- Ag2GaAlTe4 (I-4): r²SCAN and r²SCAN+rVV10 (remark: signs depend on the cell's orientation) electronic contribution to the electro-optic coefficient r41 -5.14 pm/V, electronic contribution to the electro-optic coefficient r63 -5.12 pm/V, electronic contribution to the electro-optic coefficient r13 0.62 pm/V, electronic contribution to the electro-optic coefficient r51 0.62 pm/V
- BaHfGe₂O₇ (C2): r2SCAN (remark: signs depend on the cell's orientation) electronic contribution to the electro-optic coefficient r32 -0.26 pm/V, electronic contribution to the electro-optic coefficient r43 -0.25 pm/V, electronic contribution to the electro-optic coefficient r41 0.24 pm/V, electronic contribution to the electro-optic coefficient r12 0.09 pm/V, electronic contribution to the electro-optic coefficient r52 0.24 pm/V, electronic contribution to the electro-optic coefficient r61 0.10 pm/V
- AgSiP (R3m): r2SCAN (remark: signs depend on the cell's orientation) electronic contribution to the electro-optic coefficient r33 0.90 pm/V, electronic contribution to the electro-optic coefficient r13 0.19 pm/V, electronic contribution to the electro-optic coefficient r22 -0.18 pm/V, electronic contribution to the electro-optic coefficient r51 0.21 pm/V
- Nb₂FePdSn₂ (I4̄2d): r2SCAN (remark: signs depend on the cell's orientation) electronic contribution to the electro-optic coefficient r63 1.50 pm/V, electronic contribution to the electro-optic coefficient r41 1.52 pm/V